1. orthorhombic La2Pt2In (Cmmm): DFT (r2SCAN) lanthanum 5d density of states at the Fermi energy per eV per lanthanum atom 0.80, lanthanum 4f density of states at the Fermi energy per eV per lanthanum atom 0.078, platinum 5d density of states at the Fermi energy per eV per platinum atom 0.14, indium 5s density of states at the Fermi energy per eV per indium atom 0.027, indium 5p density of states at the Fermi energy per eV per indium atom 0.57
2. orthorhombic ScPSe (Pnma): DFT (r2SCAN) scandium 3d density of states at the Fermi energy per eV per scandium atom 0.032, phosphorus 3p density of states at the Fermi energy per eV per phosphorus atom 0.036, selenium 4p density of states at the Fermi energy per eV per selenium atom 0.029
3. tetragonal ThAu2Al2 (P4/nmm): DFT (r2SCAN) thorium 6d density of states at the Fermi energy per eV per thorium atom 0.67, thorium 5f density of states at the Fermi energy per eV per thorium atom 0.23, gold 5d density of states at the Fermi energy per eV per gold atom 0.078, aluminum 3p density of states at the Fermi energy per eV per aluminum atom 0.25
4. hexagonal Hf3PtAl3Si2 (P-62m): DFT (r2SCAN) hafnium 5d density of states at the Fermi energy per eV per hafnium atom 1.45, platinum 5d density of states at the Fermi energy per eV per platinum atom 0.32, aluminum 3p density of states at the Fermi energy per eV per aluminum atom 0.21, silicon 3p density of states at the Fermi energy per eV per silicon atom 0.16
5. monoclinic Y3Pt2Si4 (C2/m): DFT (r2SCAN) yttrium 4d density of states at the Fermi energy per eV per yttrium atom 0.55, platinum 5d density of states at the Fermi energy per eV per platinum atom 0.21, silicon 3p density of states at the Fermi energy per eV per silicon atom 0.26
6. PtAuIn (Pmc21): DFT (r2SCAN) platinum 5d density of states at the Fermi energy per eV per platinum atom 0.26, gold 5d density of states at the Fermi energy per eV per gold atom 0.083, indium 5s density of states at the Fermi energy per eV per indium atom 0.070, indium 5p density of states at the Fermi energy per eV per indium atom 0.35
7. Gd4RhCd (F-43m): DFT (r2SCAN) gadolinium 5d density of states at the Fermi energy per eV per gadolinium atom 0.61, gadolinium 4f density of states at the Fermi energy per eV per gadolinium atom 0.021, rhodium 4d density of states at the Fermi energy per eV per rhodium atom 0.13, cadmium 4d density of states at the Fermi energy per eV per cadmium atom 0.010
8. Fe3W4N8 (C2/m): DFT (r2SCAN) iron 3d density of states at the Fermi energy per eV per iron atom 0.76, tungsten 5d density of states at the Fermi energy per eV per tungsten atom 0.18, nitrogen 2p density of states at the Fermi energy per eV per nitrogen atom 0.11
9. tetragonal LaAuAsF (P4/nmm): DFT (r2SCAN) lanthanum 5d density of states at the Fermi energy per eV per lanthanum atom 0.003, lanthanum 4f density of states at the Fermi energy per eV per lanthanum atom 0.004, gold 5d density of states at the Fermi energy per eV per gold atom 0.004, arsenic 4s density of states at the Fermi energy per eV per arsenic atom 0.00, arsenic 4p density of states at the Fermi energy per eV per arsenic atom 0.015, fluorine 2p density of states at the Fermi energy per eV per fluorine atom 0.00
10. orthorhombic La3Sb2P (Fddd): r2SCAN+rVV10 lanthanum 5d density of states at the Fermi energy per eV per lanthanum atom 0.060, lanthanum 4f density of states at the Fermi energy per eV per lanthanum atom 0.015, antimony 5s density of states at the Fermi energy per eV per antimony atom 0.00, antimony 5p density of states at the Fermi energy per eV per antimony atom 0.072, phosphorus 3p density of states at the Fermi energy per eV per phosphorus atom 0.032
11. cubic Ru3Be17 (Im-3): DFT (r2SCAN) ruthenium 4d density of states at the Fermi energy per eV per ruthenium atom 0.39
12. tetragonal La5MgS8 (I-4): DFT (r2SCAN) lanthanum 5d density of states at the Fermi energy per eV per lanthanum atom 0.72, lanthanum 4f density of states at the Fermi energy per eV per lanthanum atom 0.20, sulfur 3p density of states at the Fermi energy per eV per sulfur atom 0.053
13. trigonal BiAlTaO6 (P312): DFT (r2SCAN) bismuth 6s density of states at the Fermi energy per eV per bismuth atom 0.62, bismuth 6p density of states at the Fermi energy per eV per bismuth atom 0.019, aluminum 3p density of states at the Fermi energy per eV per aluminum atom 0.034, tantalum 5d density of states at the Fermi energy per eV per tantalum atom 0.12, oxygen 2p density of states at the Fermi energy per eV per oxygen atom 0.32
14. Ni2RhZn6 (P-3m1): DFT (r2SCAN) nickel 3d density of states at the Fermi energy per eV per nickel atom 0.81, rhodium 4d density of states at the Fermi energy per eV per rhodium atom 0.76, zinc 3d density of states at the Fermi energy per eV per zinc atom 0.010
15. monoclinic LiAc2IrO6 (P2_1/c): DFT (r2SCAN) actinium 6d density of states at the Fermi energy per eV per actinium atom 0.034, actinium 5f density of states at the Fermi energy per eV per actinium atom 0.011, iridium 5d density of states at the Fermi energy per eV per iridium atom 0.82, oxygen 2p density of states at the Fermi energy per eV per oxygen atom 0.099
16. trigonal Ni2ZnIn2 (P-3m1): DFT (r2SCAN) nickel 3d density of states at the Fermi energy per eV per nickel atom 0.46, zinc 3d density of states at the Fermi energy per eV per zinc atom 0.012, indium 5s density of states at the Fermi energy per eV per indium atom 0.048, indium 5p density of states at the Fermi energy per eV per indium atom 0.30
17. LaPdGa2Ge (Imm2): DFT (r2SCAN) lanthanum 5d density of states at the Fermi energy per eV per lanthanum atom 0.40, lanthanum 4f density of states at the Fermi energy per eV per lanthanum atom 0.056, palladium 4d density of states at the Fermi energy per eV per palladium atom 0.15, gallium 4s density of states at the Fermi energy per eV per gallium atom 0.021, gallium 4p density of states at the Fermi energy per eV per gallium atom 0.16, germanium 4s density of states at the Fermi energy per eV per germanium atom 0.022
18. hexagonal Er2CoAl3 (P6_3/mmc): DFT (r2SCAN) erbium 5d density of states at the Fermi energy per eV per erbium atom 0.64, cobalt 3d density of states at the Fermi energy per eV per cobalt atom 0.58, aluminum 3p density of states at the Fermi energy per eV per aluminum atom 0.19
19. rhombohedral YMg3Zn8 (R3m): DFT (r2SCAN) yttrium 4d density of states at the Fermi energy per eV per yttrium atom 0.94, zinc 3d density of states at the Fermi energy per eV per zinc atom 0.008
20. tetragonal CaPd7Te2 (I4/mmm): DFT (r2SCAN) calcium 3d density of states at the Fermi energy per eV per calcium atom 0.16, palladium 4d density of states at the Fermi energy per eV per palladium atom 0.34, tellurium 5s density of states at the Fermi energy per eV per tellurium atom 0.047, tellurium 5p density of states at the Fermi energy per eV per tellurium atom 0.65
21. tetragonal HfRu2Zn (P4/mmm): DFT (r2SCAN) hafnium 5d density of states at the Fermi energy per eV per hafnium atom 0.34, ruthenium 4d density of states at the Fermi energy per eV per ruthenium atom 1.14, zinc 3d density of states at the Fermi energy per eV per zinc atom 0.053
22. orthorhombic Co7Ni5 (Pmm2): DFT (r2SCAN) cobalt 3d density of states at the Fermi energy per eV per cobalt atom 0.89, nickel 3d density of states at the Fermi energy per eV per nickel atom 0.85
23. rhombohedral Ti4NbN2 (R-3m): DFT (r2SCAN) titanium 3d density of states at the Fermi energy per eV per titanium atom 0.68, niobium 4d density of states at the Fermi energy per eV per niobium atom 0.76, nitrogen 2p density of states at the Fermi energy per eV per nitrogen atom 0.048
24. monoclinic Y6As3TeSe2 (C2/m): r2SCAN+rVV10 yttrium 4d density of states at the Fermi energy per eV per yttrium atom 0.58, arsenic 4s density of states at the Fermi energy per eV per arsenic atom 0.004, arsenic 4p density of states at the Fermi energy per eV per arsenic atom 0.069, tellurium 5s density of states at the Fermi energy per eV per tellurium atom 0.003, tellurium 5p density of states at the Fermi energy per eV per tellurium atom 0.089, selenium 4p density of states at the Fermi energy per eV per selenium atom 0.074